We ran DFT (r2SCAN) on Ca2Au4Ga3Sn [P-4m2] and found that its field gradient Vzz (Ca) is 0.80 ×10²¹ V/m², its field gradient's asymmetry (Ca) is 0.27, its quadrupole coupling size (Ca) is 0.789 MHz, its highest NQR line (Ca) is 0.168 MHz, its field gradient Vzz (Sn) is -9.65 ×10²¹ V/m² and its field gradient's asymmetry (Sn) is 0.00.

We ran r2SCAN with HSE06 band edges on a Hg-site vacancy in CuHg2BS4 [I-4] (site 2c at 0 0.5 0.25, in the growth that favours it most) and found that its formation energy with Fermi level at valence band top (charge +2) is 1.02 eV, its formation energy with Fermi level at valence band top (charge +1) is 1.93 eV, its formation energy with Fermi level at valence band top (charge 0) is 1.76 eV, its formation energy with Fermi level at valence band top (charge -1) is 1.83 eV and its formation energy with Fermi level at valence band top (charge -2) is 1.96 eV.

When B2 CoFe [Pm-3m] (-3% biaxial strain in the (111) plane, other dimensions held) is calculated with PET-OMat-S (machine-learned potential), the lowest optical phonon at the zone centre (negative if imaginary) is 250.1 cm⁻¹.

We ran DFT (r2SCAN) on Sr2CoAsN [P4/mmm] and found that its quadrupole coupling size (Co) is 72.2 MHz, its highest NQR line (Co) is 15.5 MHz, its field gradient Vzz (As) is 18.3 ×10²¹ V/m², its field gradient's asymmetry (As) is 0.00, its quadrupole coupling size (As) is 138 MHz and its highest NQR line (As) is 68.8 MHz.